Simulation summary

O5 Sc2 Sr2 in C2/m, (001) surface plane, t_film = 11.1 Å by HSE06 => average distance from each atom to its closest neighbor 2.077 Å, height difference between the highest and lowest nuclei in the film 9.920 Å, min. internuclear distance 1.831 Å
Ba1 Sr3 in Pmmm by r²SCAN => mean Bader charge on barium atoms 0.37 e, mean Bader charge on strontium atoms -0.12 e
Co4 Nb1 Ni1 in F-43m, tungsten replacing niobium (W_Nb), substituted fraction x = 1/4 by r²SCAN => lattice constant a 6.584 Å, average bond length at the dopant site (16 nearest neighbors) 2.732 Å, volumetric strain based on volume per atom -0.775 %
CoNb2O6 (cobalt niobate) in Pbcn by r2SCAN+U => dν/dP of the highest-wavenumber mode 3.3 cm-1/GPa, Grüneisen parameter of the highest-frequency mode 0.61, γ_min for phonon modes with ω ≥ 50 cm-1 -1.44, bulk modulus 161 GPa
C18H26CuN4O8S2 in P-1 by r2SCAN+rVV10 => enthalpy of formation -0.35 eV atom⁻¹
Al1 O4 W1 in C2/m by WC => computed bandgap 1.10 eV
Zr9Te17 in P3m1, no spin by r2SCAN+rVV10 => calculated density 5.91 g/cm3, crystal binding energy relative to isolated atoms 4.70 eV atom⁻¹, D(EF) 0.551 per eV per atom
Cs3KAg2As2 in Pm by PBEsol (remark: doubtful) => mean clamped-ion dielectric constant 7.293, n_avg (long-wavelength limit, mean over directions) 2.701
Mg1 Mo1 O1 in P21/m, NM calculation by r²SCAN => enthalpy of formation -1.80 eV atom⁻¹
ZnSb2O6 in P-31m by r²SCAN => zinc electric field gradient (Vzz) 0.22 ×10²¹ V/m², EFG asymmetry parameter η at the Zn site 0.00, unsigned quadrupole coupling constant (QCC) of Zn 0.636 MHz, position of the highest-frequency peak in the zinc NQR spectrum 0.191 MHz, antimony electric field gradient (Vzz) 6.28 ×10²¹ V/m², EFG asymmetry parameter η at the Sb site 0.00
NiMoO4 (nickel molybdate) in Cmcm by r2SCAN+U => electron effective mass me* along the a direction 4.5 m₀, electron mass parallel to the c-axis 10 m₀, electron effective mass along [010] 14 m₀
Cu3 Mg2 Ni1 in R-3m, aluminum replacing magnesium (Al_Mg), substituted fraction x = 1/8 by HSE06 => energy of substitution -0.05 eV
monoclinic ZrO2 in P21/c, Ga on Zr's site next to Mg on Zr's site by PBE0 (remark: the host may rearrange around Ga_Zr–Mg_Zr(-1)) => (1-/3-) transition level above the valence band 2.26 eV
Ga1 O1 S1 Y3 in P21/m by r²SCAN => elastic shear modulus 42.0 GPa, elastic modulus 104 GPa, Poisson's ratio ν 0.24, calculated density 4.64 g/cm3, bulk modulus 65.7 GPa, AU 0.58
Cu3 Ga5 La2 in P-4m2 by r²SCAN => lanthanum electric field gradient (Vzz) -4.47 ×10²¹ V/m², EFG asymmetry parameter η at the La site 0.09, unsigned quadrupole coupling constant (QCC) of La 22.3 MHz, position of the highest-frequency peak in the lanthanum NQR spectrum 4.77 MHz
Cu3 S3 Sc1 in R-3 by r²SCAN => single-axis rms displacement u_rms (Cu, 0 K) 0.053 Å, single-axis rms displacement u_rms (Sc, 0 K) 0.049 Å, single-axis rms displacement u_rms (S, 0 K) 0.049 Å